{"formula": "Pd₆As₂Se₁₁", "sg": "P1, #1", "xc": "r²SCAN", "conventional cell volume [Å³]": 477.1, "number of formula units Z": 1}
{"formula": "Y₂ZrCu₄Si₄", "sg": "Immm, #71", "xc": "r²SCAN", "conventional cell volume (Z = 2) [Å³]": 352.9, "volume per atom [Å³]": 16.04}
{"formula": "CsZrTiNbO₇", "sg": "P1̄, #2", "xc": "r2SCANh", "conventional cell volume [Å³]": 731.7, "number of atoms in the cell": 44, "volume per atom [Å³]": 16.63}
{"formula": "BaRa₃Te₄", "sg": "Pm3̄m, #221", "xc": "r2SCAN+rVV10", "unit cell volume [Å³]": 368.4, "number of atoms in the cell": 8}
{"formula": "Ag₂MgGeTe₄", "sg": "I4̄, #82", "xc": "mBEEF", "cell volume V [Å³]": 507.8, "number of atoms in the cell": 16}
{"formula": "K2Li3Br5", "sg": "C2/m", "xc": "SevenNet-l3i5+D3(BJ) (machine-learned potential)", "unit-cell volume [Å³]": 522.9, "number of formula units Z": 2}
{"formula": "Rh3Cu2", "sg": "R-3m", "xc": "TM", "unit cell volume (hexagonal axes) [Å³]": 194.1, "number of atoms in the cell": 15, "volume per atom [Å³]": 12.94}
{"formula": "Sr₃Ca₂As₂Te₂", "sg": "R3̄m, #166", "xc": "r2SCAN+rVV10", "cell volume V (hexagonal axes) [Å³]": 899.4, "number of formula units Z": 3}
{"formula": "o-MAX TiMo₂AlC₂", "xc": "GGA-PBEsol", "volume of the unit cell [Å³]": 142.5, "number of atoms in the cell": 12}
{"formula": "Y₃Sc₃RhPbSi", "sg": "P6̄, #174", "xc": "optPBE-vdW", "volume of the conventional unit cell (9 atoms) [Å³]": 216.8}
{"formula": "MgTe", "sg": "R3m", "xc": "LDA", "unit cell volume (hexagonal axes, Z = 9) [Å³]": 581.8, "volume per atom [Å³]": 32.32}
{"formula": "ZrNiP", "sg": "P6₃/mmc, #194", "xc": "r²SCAN", "cell volume [Å³]": 88.32, "number of formula units Z": 2, "volume per atom [Å³]": 14.72}